Computed values

r2SCAN+rVV10 with HSE06 band edges predicts that In vacancy in MgInAlTe4 (I-4) (remark: further charges may be stable) has a unpaired electrons (charge +1) of 0.00, a unpaired electrons (charge 0) of 1, a unpaired electrons (charge -2) of 1 and a unpaired electrons (charge -3) of 0.00. DFT-r2SCAN gives Li₃MnTi₂S₆ (C2/m) an energy above hull of 9 meV/atom, a cohesive energy of 4.42 eV/atom and a density of 3.03 g/cm³.